formula & symmetry & system & theory & remark & result \\
\hline
SrHfRh & P4/nmm & - & r²SCAN & - & mean Bader charge (Sr) 1.24 e; mean Bader charge (Hf) 1.27 e; mean Bader charge (Rh) -2.51 e \\
La$_4$Pt$_3$Au & Pm$\bar{3}$m & neutral gold-on-lanthanum antisite defect ($\mathrm{Au_{La}}$) (next to 2 Au and 4 Pt), 32-atom host supercell & PBEsol & - & density of states within about 0.4 eV of the Fermi level 0.566 states/eV per atom \\
MgZnTe2 & P-4m2 & 1 + 1 superlattice & PET-OMAD-S (machine-learned potential) & - & volume 30.6 Å³/atom \\
a-O-Ge (33.3 at.% Ge, balance O) & - & hafnium incorporated on the germanium site ($\mathrm{Hf_{Ge}}$) & HSE06 & this method failed its lab check; a learned potential made the glass & standard deviation over sites of the transition level above valence band (+1/0) 0.29 eV \\